Simulation summary

PET-OMat-S (machine-learned potential) predicts that TiHfRu2N2 (P4mm) has a cell volume (6 atoms) of 77.05 Å³ and a volume per atom of 12.84 Å³. hybrid DFT (HSE06) predicts that MgMnRh$_2$ (R$\bar{3}$m) has a volume of the unit cell (hexagonal axes, 12 atoms) of 173.6 Å³. DFT-PBEsol gives Ba2SnTiO6 (P4/mmm) a unit cell volume of 132.9 Å³ and a number of atoms in the cell of 10. DFT (r2SCAN) predicts that VMo3Ga2C2 (P3m1) has a cell volume of 102.9 Å³ and a number of formula units Z of 1. DFT-PBEsol gives Fe2NiIrGe8 (Immm) a cell volume of 415.3 Å³ and a number of atoms in the cell of 24. DFT (r2SCAN) gives YNiAl$_4$Ge$_2$ (R$\bar{3}$m) a conventional cell volume (hexagonal axes) of 442.6 Å³, a number of atoms in the cell of 24 and a volume per atom of 18.44 Å³. DFT (r2SCAN) gives LaNiAuSi$_2$ (I$\bar{4}$m2) a cell volume of 179.0 Å³ and a number of atoms in the cell of 10. DFT (r2SCAN) gives Ba$_2$Hg$_3$S$_2$ (P4/nmm) a conventional cell volume of 440.2 Å³, a number of formula units Z of 2 and a volume per atom of 31.44 Å³. r2SCAN+rVV10 predicts that Bi$_2$SiO$_4$Cl$_2$ (C2/c) has a unit cell volume of 625.0 Å³ and a number of formula units Z of 4. DFT (LDA) predicts that HgGa$_7$ (Fm$\bar{3}$m) has a unit-cell volume of 573.2 Å³ and a number of formula units Z of 4. DFT (r2SCAN) gives Fe$_6$Mn$_2$Co (R$\bar{3}$) (remark: doubtful: the cell isn't fully relaxed) a unit cell volume (hexagonal axes, 27 atoms) of 305.1 Å³. DFT (r2SCAN) predicts that SrPo$_3$ (I4/mmm) has a unit cell volume (8 atoms) of 318.8 Å³. optB88-vdW gives GaNbS$_2$Se$_2$ (Pm) a conventional cell volume of 141.0 Å³ and a number of formula units Z of 1. DFT-PBEsol predicts that La$_3$LuCo$_4$Sn$_2$ (Amm2) has a unit cell volume of 404.6 Å³, a number of formula units Z of 2 and a volume per atom of 20.23 Å³. DFT (LDA) predicts that RuIr (P$\bar{6}$m2) has a unit cell volume (2 atoms) of 26.94 Å³. DFT (r2SCAN) predicts that Zr$_3$Nb$_2$Ge$_3$ (P6$_3$/mcm) has a unit cell volume of 297.6 Å³ and a number of formula units Z of 2. GFN1-xTB (tight binding) predicts that spinel cadmium gallate (Fd$\bar{3}$m) has a volume of the conventional unit cell of 688.4 Å³ and a number of atoms in the cell of 56. GFN1-xTB (tight binding) predicts that In3GaN4 (P-43m) has a volume of the unit cell of 128.5 Å³, a number of formula units Z of 1 and a volume per atom of 16.06 Å³. DFT (r2SCAN) gives Fr$_2$CuAgO$_4$ (Amm2) a unit cell volume of 389.2 Å³, a number of formula units Z of 2 and a volume per atom of 24.33 Å³. DFT (r2SCAN) predicts that SrLuCuSe$_2$S (Cmc2$_1$) has a unit cell volume of 553.3 Å³ and a number of atoms in the cell of 24. MACE-MPA-0 (machine-learned potential) gives WSe4 (P4/mcc) a conventional cell volume (Z = 2) of 225.1 Å³. DFT-PBEsol gives Ba$_2$Zr$_2$AsP (Imma) a unit cell volume of 737.8 Å³ and a number of atoms in the cell of 24. r2SCAN+rVV10 gives In$_2$Al$_2$Si$_3$O$_{10}$ (Fdd2) a unit-cell volume (136 atoms) of 2173 Å³. DFT (r2SCAN) predicts that NaSrTi$_2$VSiO$_{10}$ (C2) has a volume of the unit cell of 393.0 Å³, a number of formula units Z of 2 and a volume per atom of 12.28 Å³. DFT (LDA) predicts that InAl$_4$As$_2$P$_3$ (R3m) has a unit-cell volume (hexagonal axes, 30 atoms) of 655.8 Å³. MEAM (force field) gives MnFeCo6 (Cmmm) a unit cell volume of 180.0 Å³ and a number of atoms in the cell of 16. r2SCAN+rVV10 predicts that TiHCl (R$\bar{3}$m) has a conventional cell volume (hexagonal axes) of 234.0 Å³ and a number of formula units Z of 6. r2SCAN+rVV10 predicts that La$_2$PtNi$_3$ (R$\bar{3}$m) has a cell volume (hexagonal axes) of 307.0 Å³, a number of formula units Z of 3 and a volume per atom of 17.06 Å³. PET-OMAD-S (machine-learned potential) predicts that Sn$_2$Si$_3$ (Imm2) has a unit cell volume (20 atoms) of 505.6 Å³. DFT (r2SCAN) predicts that L12 FePd$_3$ (Pm$\bar{3}$m) has a unit-cell volume of 57.56 Å³ and a number of atoms in the cell of 4. AM05 gives SrAuSb (Amm2) a volume of the conventional unit cell (6 atoms) of 167.9 Å³. r2SCAN+rVV10 gives CsCaAs (P4/nmm) a cell volume V of 217.6 Å³ and a number of atoms in the cell of 6.